Simulation summary

r²SCAN with HSE06 band edges predicts that Ho on Sr's site in Sr6TiO8 (Fm-3m) (remark: further charges may be stable; 4f levels left out) has a (1+/0) donor level above the valence band of 3.59 eV and a (1+/0) donor level below the conduction band of 1.16 eV.